Calculated properties

At the r2SCAN + SOC level, Fe2Ni8Ir in C2/m shows a magnetocrystalline anisotropy constant of 0.93 MJ/m³, a MCA energy of 0.071 meV per magnetic atom, a magnetic hardness parameter κ of 0.92, a theoretical (BH)_max of 273 kJ/m³ and a spin contribution to the magnetization of 1.17 T.